DFT results

| formula | space group | theory | remark | result |
|---|---|---|---|---|
| GdNiSn | Pnma, orthorhombic | PBE | - | total spin moment per formula unit 0.00 μB |
| BaZnAsP | Imm2 | r²SCAN+rVV10 | - | magnetic moment 0.00 μB per formula unit |
| Mg6Pd | I4/mmm, tetragonal | PBE | - | magnetic moment per formula unit 0.00 μB |
| FeLiP | Pnma, orthorhombic | r²SCAN | - | total spin moment per formula unit 0.00 μB |
| Bi2GeO5 | Cmc21 | r²SCAN | - | magnetic moment 0.00 μB per formula unit |
| cubic elpasolite CrF6KRb2 | - | PW91 | - | net moment 3.0 μB/formula unit |
| Ti2O3S | P4/nmm | r²SCAN+rVV10 | - | total magnetic moment per formula unit 0.00 μB |
| H3Lu2 | P4_2/mcm, tetragonal | r²SCAN | - | net magnetic moment 0.00 μB per formula unit |
| V2OH2F2 | C2/c | r²SCAN | another spin order may be lower | net magnetic moment per formula unit 4.00 μB |
| TaFe4Pd | F-43m | HSE06 | - | net moment 10.19 μB/formula unit |
| Yb2AlTaO6 | Fm-3m | r²SCAN | - | magnetic moment 0.00 μB/formula unit |
| Br6Cs2Np | Fm-3m, cubic | PBEsol | not the ground state; doubtful: a reported test of magnetic order or of stability may not show what is said of it | net moment 3.00 μB per formula unit |
| Co2NTa4 | Fd-3m, cubic | r²SCAN | - | magnetic moment 2.98 μB/formula unit |
| CrIBr2 | C2/m | r²SCAN+rVV10 | the magnetic order is undecided | net magnetic moment 3.0 μB/formula unit |
| YBiNb2O8 | C2 | r²SCAN | - | magnetic moment 0.00 μB per formula unit |
| DyN2Zr3 | Amm2, orthorhombic | r²SCAN | 4f moments left out | magnetic moment 0.00 μB/formula unit |